Simulation summary

Calculations on Bi6SrBa [P4/mmm] with MACE-MPA-0 (machine-learned potential) yield a unit cell volume of 269.2 Å³ and a number of atoms in the cell of 8. Calculations on Al4AgNiIr2 [Cmmm] with DFT-r2SCAN yield a unit cell volume (Z = 2) of 218.3 Å³. Calculations on Hg4AsP7 [P1] with DFT-HSE06 yield a unit cell volume of 282.4 Å³, a number of atoms in the cell of 12 and a volume per atom of 23.53 Å³. With DFT-r2SCAN, we obtain for HfTaMo2C4 [Cmmm] a unit cell volume of 176.3 Å³, a number of atoms in the cell of 16 and a volume per atom of 11.02 Å³.